C13H11Cl2N3O3 [No. 4] by r2SCAN+rVV10 => n(N 2p) per atom summed over filled states 3.4, occupied N 2p band center relative to the valence band maximum -5.04 eV, n(Cl 3p) per atom summed over filled states 5.1, occupied Cl 3p band center relative to the valence band maximum -3.42 eV